First-principles data

| Formula | Space group | Functional | Result |
|---|---|---|---|
| Li2NiCo(PO4)2 | P2_1/m, monoclinic | r2SCAN+U | nearest neighbours (P–O) 1.52 Å; nearest neighbours (Ni–O) 2.03 Å; nearest neighbours (Co–O) 2.05 Å; nearest neighbours (Li–O) 2.07 Å |
| Rh3CuZn4 | I4/mmm, tetragonal | DFT-r2SCAN | nearest neighbours (Rh–Zn) 2.56 Å; nearest neighbours (Cu–Zn) 2.57 Å |
| TlIn2NpBr6 | R3 | r2SCAN+rVV10 | nearest neighbours (Np–Br) 2.88 Å; nearest neighbours (In–Br) 3.13 Å; nearest neighbours (Tl–Br) 3.21 Å |
| Cs4BaP6O18 | P31c, trigonal | DFT-r2SCAN | nearest neighbours (P–O) 1.48 Å; nearest neighbours (Ba–O) 2.79 Å; nearest neighbours (Cs–O) 3.03 Å |
| CsGdTeSe | P6_3mc, hexagonal | r2SCAN+rVV10 | nearest neighbours (Gd–Se) 2.94 Å; nearest neighbours (Gd–Te) 3.11 Å; nearest neighbours (Cs–Se) 3.61 Å |
| TlGeVBr6 | P312, trigonal | r2SCAN+U+rVV10 | nearest neighbours (V–Br) 2.56 Å; nearest neighbours (Ge–Br) 2.76 Å; nearest neighbours (Tl–Br) 3.23 Å |
| Ba3MgRuIrO9 | P-3m1 | DFT-r2SCAN | nearest neighbours (Ru–O) 1.90 Å; nearest neighbours (Ir–O) 1.93 Å; nearest neighbours (Mg–O) 2.07 Å; nearest neighbours (Ba–O) 2.89 Å |
| Zr4Nb2C3P3 | C2/c, monoclinic | DFT-r2SCAN | nearest neighbours (Nb–C) 2.27 Å; nearest neighbours (Zr–C) 2.34 Å; nearest neighbours (Nb–P) 2.61 Å |
| Ba2Pt4Zn5 | Fmmm | DFT-r2SCAN | nearest neighbours (Pt–Zn) 2.50 Å; nearest neighbours (Ba–Pt) 3.35 Å |
| Ni3Cr2V(PO4)6 | R3, rhombohedral | r2SCAN+U | nearest neighbours (P–O) 1.48 Å; nearest neighbours (V–O) 1.76 Å; nearest neighbours (Ni–O) 1.93 Å; nearest neighbours (Cr–O) 2.01 Å |
| YCu2Zn | Pnma, orthorhombic | DFT-r2SCAN | nearest neighbours (Cu–Cu) 2.49 Å; nearest neighbours (Cu–Zn) 2.51 Å; nearest neighbours (Y–Cu) 2.72 Å |
| Nb2Zn3Ga | R-3m, rhombohedral | DFT-r2SCAN | nearest neighbours (Zn–Zn) 2.49 Å; nearest neighbours (Zn–Ga) 2.52 Å; nearest neighbours (Nb–Ga) 2.92 Å |
| Fr3CoF7 | Pbam, orthorhombic | r2SCAN+U | nearest neighbours (Co–F) 1.79 Å; nearest neighbours (Fr–F) 3.07 Å |
| Ag3IrCl6F2 | C2/m | DFT-r2SCAN | nearest neighbours (Ag–F) 2.21 Å; nearest neighbours (Ir–Cl) 2.31 Å |
| Na6CoSe4 | P6_3mc, hexagonal | DFT-r2SCAN | nearest neighbours (Co–Se) 2.44 Å; nearest neighbours (Na–Se) 2.85 Å |
| ZnIn5Te8 | C2, monoclinic | r2SCAN+rVV10 | nearest neighbours (Zn–Te) 2.66 Å; nearest neighbours (In–Te) 2.81 Å |
| La2Pd4Sn3Ge | P-4m2, tetragonal | DFT-r2SCAN | nearest neighbours (Pd–Ge) 2.62 Å; nearest neighbours (Pd–Sn) 2.62 Å; nearest neighbours (La–Sn) 3.44 Å |
| LiTlS2 | I-42d, tetragonal | DFT-r2SCAN | nearest neighbours (Li–S) 2.43 Å; nearest neighbours (Tl–S) 2.55 Å |
| C8H4CuN2O4 | Pnma, orthorhombic | r2SCAN+rVV10 | nearest neighbours (C–H) 1.08 Å; nearest neighbours (C–O) 1.22 Å; nearest neighbours (C–N) 1.33 Å; nearest neighbours (Cu–O) 1.97 Å |
| C26H39Cl2DyN2O4 | C2, monoclinic | r2SCAN+rVV10 | nearest neighbours (H–C) 1.08 Å; nearest neighbours (N–C) 1.30 Å; nearest neighbours (C–O) 1.34 Å; nearest neighbours (C–C) 1.39 Å; nearest neighbours (Dy–C) 2.41 Å; nearest neighbours (Dy–Cl) 2.61 Å |
| C16H26Co2O4P2 | P-1, triclinic | r2SCAN+rVV10 | nearest neighbours (H–C) 1.08 Å; nearest neighbours (C–O) 1.16 Å; nearest neighbours (C–C) 1.42 Å; nearest neighbours (Co–C) 1.73 Å; nearest neighbours (C–P) 1.82 Å |
| Bi3Sb | R3m, rhombohedral | r2SCAN+rVV10 | nearest neighbours (Bi–Sb) 3.01 Å; nearest neighbours (Bi–Bi) 3.06 Å |
| La4RuCd | F-43m, cubic | DFT-r2SCAN | nearest neighbours (La–Ru) 2.83 Å; nearest neighbours (Cd–Cd) 3.12 Å; nearest neighbours (La–Cd) 3.47 Å |
| Y3Te2S | P-3m1 | r2SCAN+rVV10 | nearest neighbours (Y–S) 2.76 Å; nearest neighbours (Y–Te) 3.06 Å |